1. Cd2MgTe3 [Cmc21, no. 36], [001] axis strained uniaxially by -0.75%: PBEsol (remark: without LO-TO splitting) highest optical phonon frequency at Γ 247 1/cm
2. cubic Nb3Sn(111) deposited on trigonal MgBe2N2(0001): r²SCAN+rVV10 shortest nearest-neighbour distance across the interface 2.20 angstrom, interfacial dipole energy 1.07 eV